Computed values

Q: What does DFT-r2SCAN give for Er2OS2 (P21/c)?
A: The vibrational entropy (50 K) is 14.0 J/(mol K), the vibrational entropy (100 K) is 44.5 J/(mol K), the vibrational entropy (200 K) is 100.5 J/(mol K), the vibrational entropy (298 K) is 142.0 J/(mol K), the vibrational entropy (600 K) is 223.5 J/(mol K) and the vibrational entropy (1000 K) is 285.5 J/(mol K).